Task: estimate the HSE06 result for GePTl [P3m1].
Answer: bulk modulus B_0 59 GPa

Task: estimate the AMSET without the carriers' screening of phonons (r2SCAN's bands fitted to HSE06's, with spin-orbit coupling) result for BiGe2ScTe6 [R3] (temperature: 600, bands: hse06, carriers: electrons, doping: 19).
Answer: electron mobility at 600 K (AMSET) 13 cm2/V·s, electron drift mobility along the second-best axis at T = 600 K from AMSET 19 cm2/V·s, Fröhlich scattering fraction for electrons in the impurity-free crystal at 600 K 92 %, polar optical phonon scattering rate of electrons in the pure crystal at 600 K 128.3 per ps, electron drift mobility μ computed using AMSET at a carrier density of 10¹⁹ cm⁻³ and 600 K 11 cm2/V·s and AMSET n-type conductivity at 600 K for n = 10¹⁹ cm⁻³ 18 S/cm

Q: What does r2SCAN give for B2BaS4 [Cc] (at 600 K)?
A: The median v_g of heat-carrying phonons along the κ_max direction is 2.0 km s⁻¹ and the median τ of heat-carrying phonons along the κ_max direction is 1.3 ps.

Q: What does r2SCAN give for NiPt3 [P4/mmm]?
A: The modulus of rigidity is 94.8 GPa, the Young's modulus is 253 GPa, the Poisson's coefficient ν is 0.33, the theoretical density is 18.8 g/cc, the bulk modulus B is 253 GPa and the elastic anisotropy (universal index) is 0.35.

Task: estimate the r2SCAN+rVV10 shifted to the HSE06 gap result for Na3Tb2SbTe6 [C2/m].
Answer: n(589 nm, E ⊥ ab) 3.19, refractive index along the b axis at 589 nm 3.76 and refractive index along the a axis at 589 nm 3.79

Task: estimate the r2SCAN result for Au2CaO16S4 [C2/m].
Answer: ⟨q_Bader⟩(Ca) 1.76 e, ⟨q_Bader⟩(Au) 1.31 e, ⟨q_Bader⟩(S) 4.05 e and ⟨q_Bader⟩(O) -1.29 e

Q: What does PBEsol give for Ba4RhAsBr2 [P2/m] (remark: doubtful)?
A: The static relative permittivity is 23.1.

Task: estimate the HSE06 result for the (100) surface of Zn2TeSe [P-4m2] (ending in ZnSe over ZnTe, from the bulk band edges).
Answer: conduction band minimum below the vacuum level 3.77 eV

Task: estimate the r2SCAN result for Ba2SnZn2 [Cmmm].
Answer: 5p orbital population per Ba atom (occupied states) 6.0, E_F-referenced center of mass of the occupied Ba 5p partial DOS -13.91 eV, 3d orbital population per Zn atom (occupied states) 10, E_F-referenced center of mass of the occupied Zn 3d partial DOS -7.41 eV, 5s orbital population per Sn atom (occupied states) 1.8 and E_F-referenced center of mass of the occupied Sn 5s partial DOS -6.75 eV

Task: estimate the MACE-MPA-0 (machine-learned potential) result for As2SSb2Sc5 [Imm2].
Answer: arithmetic mean of the Voigt and Reuss shear moduli 46.73 GPa, Young's modulus (Voigt–Reuss–Hill average) 115.3 GPa, largest normal-mode wavenumber at the simulation cell's Brillouin-zone center 258.6 cm-1, excess enthalpy over a mechanical mixture of Immm Sc5As4S and Immm Sc5Sb4S 34.94 meV per atom, Poisson's ratio from the Hill-averaged bulk and shear moduli 0.233 and longitudinal wave velocity of the polycrystalline aggregate 5.248 km s⁻¹

Q: What does HSE06 give for Au2BaSbSe4 [I222]?
A: The maximum absolute site-projected moment within Se spheres is 0.12 μ_B.

Q: What does r2SCAN+U give for O4PV [Pnma]?
A: The formation energy per atom is -2.57 eV per atom.